At the PBE level, monoclinic Mn4GaAlC4 (space group C2/m, no. 12) (remark: not the ground state) shows a total magnetic moment of 9.27 μB per formula unit.
According to WC, Fe6BGe2 (space group P-62m) has a magnetic moment per formula unit of 12.42 μB.
According to r²SCAN+rVV10, LaBr2Cl (space group P21/m) has a net magnetic moment of 0.00 μB/formula unit.
At the r2SCAN level, tetragonal Mg6FeS6O2 (space group I4/mmm, no. 139) (remark: another spin order may be lower) shows a total spin moment of 2.00 μB/formula unit.